Task: estimate the DFT-r2SCAN result for Ba3 In2 O5 Se1 (P4/mmm, No. 123).
Answer: rms displacement at 298 K (Se, c) 0.156 Å and rms displacement at 298 K (Se, perpendicular to c) 0.097 Å

Q: What does DFT-r2SCAN give for MgSiP2 (magnesium silicon phosphide) (Pna21, No. 33)?
A: The rms displacement at 298 K (P, a) is 0.094 Å, the rms displacement at 298 K (P, b) is 0.086 Å and the rms displacement at 298 K (P, c) is 0.088 Å.